First-principles data

[HSE06 hybrid DFT] SrPt4P6 (C2/c): theoretical minimum direct band gap = 0.96 eV, theoretical band-gap energy (incl. SOC) = 0.84 eV, theoretical min. direct gap (incl. SOC) = 0.99 eV
[r2SCAN+U+rVV10] Cu3PdO4 (Cmmm, orthorhombic) (remark: the magnetic order is undecided): net magnetization = 0.0 μB per atom